Within PET-OMat-S (machine-learned potential), Mn3AlC in Pm-3m is found to have a conventional cell volume (Z = 1) of 54.80 Å³ and a volume per atom of 10.96 Å³. CuVF6 in P-1, #2 was studied in r²SCAN+U, where its unit-cell volume equals 97.12 Å³ and its number of atoms in the cell equals 8. AlN in Fm-3m, #225 was studied in DFT-r2SCAN, where its cell volume V equals 65.64 Å³ and its number of atoms in the cell equals 8. InGa4N5 in R3m was studied in DFT-PBEsol, where its cell volume (hexagonal axes) equals 371.4 Å³ and its number of formula units Z equals 3. TaMo3S5Te3 in P3m1, #156 was studied in SCAN+rVV10, where its cell volume (12 atoms) equals 250.3 Å³ and its volume per atom equals 20.86 Å³. Within DFT-r2SCAN, Gd3ScO6 in Ia-3, #206 is found to have a volume of the conventional unit cell (Z = 8) of 1178 Å³. Mo2InGaO8 in Imm2, #44 was studied in DFT-r2SCAN, where its volume of the unit cell equals 272.4 Å³, its number of atoms in the cell equals 24 and its volume per atom equals 11.35 Å³. Within HISS, Hf3Zr3GaSb2 in P-62m, #189 is found to have a unit cell volume (9 atoms) of 192.0 Å³. Within DFT-PBEsol, BiInSe2 in R3m, #160 is found to have a volume of the conventional unit cell (hexagonal axes) of 338.9 Å³ and a number of atoms in the cell of 12. Within HISS, Pt2Pd in I4/mmm, #139 is found to have a conventional cell volume of 89.23 Å³ and a number of formula units Z of 2. HgSe in Pmmn, #59 was studied in PET-OMAD-S (machine-learned potential), where its unit cell volume (12 atoms) equals 376.2 Å³. Within DFT-PBEsol, Ca2Al3Ga5 in Amm2, #38 is found to have a volume of the conventional unit cell (20 atoms) of 403.1 Å³.